Computed values

- orthorhombic NiAuIn (Imma, No. 74): SevenNet-0 (machine-learned potential) (remark: doubtful: it relaxed to a cell whose proportions differ from the given one's by over 8%) volume of the unit cell (12 atoms) 221.2 Å³
- triclinic HgGaI<sub>4</sub> (P-1, No. 2): HSE06+D3(BJ) unit cell volume 440.1 Å³, number of atoms in the cell 12
- hexagonal WNi<sub>2</sub> (P6/mmm, No. 191): r2SCAN meta-GGA unit cell volume (3 atoms) 36.20 Å³
- monoclinic BaHfP<sub>2</sub> (C2/m, No. 12): HSE06 hybrid DFT conventional cell volume 195.9 Å³, number of atoms in the cell 8
- tetragonal CoCuAuNi<sub>2</sub> (P4mm, No. 99): EAM (force field) unit cell volume (10 atoms) 125.0 Å³
- BiAl3O6 (R3): DFT-LDA unit cell volume (hexagonal axes) 294.0 Å³, number of atoms in the cell 30, volume per atom 9.799 Å³
- orthorhombic YCoAl<sub>4</sub> (Cmcm, No. 63): PET-OMat-S (machine-learned potential) unit-cell volume (24 atoms) 414.1 Å³
- cubic TiFeCoGa (F-43m, No. 216): DFT-LDA volume of the conventional unit cell 183.8 Å³, number of formula units Z 4, volume per atom 11.49 Å³
- trigonal ordered Sc<sub>0.5</sub>Ga<sub>0.5</sub>N (P3m1, No. 156): GGA-PBE volume of the conventional unit cell (4 atoms) 52.71 Å³, volume per atom 13.18 Å³
- Sr3Lu4O9 (R3): GGA-PBEsol volume of the unit cell (hexagonal axes, Z = 3) 728.7 Å³
- Ca3Al3N5 (P-1): HSE06 hybrid DFT unit cell volume 290.0 Å³, number of formula units Z 2, volume per atom 13.18 Å³
- rhombohedral Sc<sub>8</sub>CN<sub>3</sub>S<sub>4</sub> (R-3m, No. 166): r2SCAN meta-GGA volume of the unit cell (hexagonal axes, Z = 3) 697.0 Å³
- RuPd2 (Immm): GGA-PBEsol unit cell volume 84.48 Å³, number of atoms in the cell 6
- In2Ge3Te3O18 (P321): HSE06 hybrid DFT unit-cell volume 307.3 Å³, number of atoms in the cell 26
- monoclinic Zn<sub>3</sub>Al<sub>2</sub>Ge<sub>3</sub>N<sub>8</sub> (Pm, No. 6): GGA-PBEsol unit cell volume (16 atoms) 183.5 Å³
- orthorhombic Pd<sub>2</sub>B (Pnnm, No. 58): r2SCAN meta-GGA unit cell volume 76.14 Å³, number of atoms in the cell 6